We ran a photodiode's simulation (drift-diffusion, with HSE06's gap and carriers and r2SCAN's spectrum) on BiSbSe3 [Pnma] and found that its photodiode 3 dB bandwidth is 3.61 GHz, its bandwidth-efficiency product is 2.69 GHz, its saturation photocurrent density is 6701.9 A/cm² and its QE at 940 nm is 75 %.